Computed values

Task: estimate the optB88-vdW result for ordered Hf0.5Zr1.5GeN [P3m1, trigonal] (remark: doubtful: it includes the strain energy of another functional's geometry).
Answer: formation energy -1.28 eV/atom

Q: What does HSE06 hybrid DFT give for LaSbSe [P4/nmm, tetragonal]?
A: The theoretical band gap with spin-orbit coupling is 0.00 eV.

Task: estimate the PET-OMat-S (machine-learned potential) result for ordered Mg0.5Cd0.5S [P3m1, trigonal].
Answer: volume 24.6 Å³/atom

Q: What does SevenNet-l3i5 (machine-learned potential) give for perovskite KNiF3 (ε_biax = +0.75% in the (001) plane)?
A: The energy relative to the unstrained cell is 0.712 meV/atom and the mean in-plane stress, positive in tension is 1.111 GPa.

Q: What does LDA (VWN) give for the neptunium iron silicide NpFe2Si2 [I4/mmm, tetragonal] (+4.5% equibiaxial strain in (001), other strain components zero)?
A: The density of states within about 0.2 eV of the Fermi level is 3.511 states/eV per atom and the largest spin moment on one atom is 0.000 μB.

Q: What does r2SCAN meta-GGA give for Sc4GeAs2P [P2/m, monoclinic]?
A: The electrons per atom (filled shells, Sc 3d) is 1.8, the band centre from the Fermi level (filled shells, Sc 3d) is -1.98 eV, the electrons per atom (filled shells, Ge 4s) is 1.5, the band centre from the Fermi level (filled shells, Ge 4s) is -7.89 eV, the electrons per atom (filled shells, Ge 4p) is 3.2 and the band centre from the Fermi level (filled shells, Ge 4p) is -1.42 eV.

Task: estimate the N12 result for the tin lead silicide Sn2Pb3Si3 [Amm2, orthorhombic] (remark: doubtful: the cell and its end members may not have kept one structure).
Answer: energy of mixing from Sn5Si3 and Pb5Si3 in the Amm2 structure 66.11 meV/atom

Task: estimate the r2SCAN meta-GGA result for the gallium aluminum oxide Ga3Al10O17 [Cmcm, orthorhombic].
Answer: theoretical band gap 0.00 eV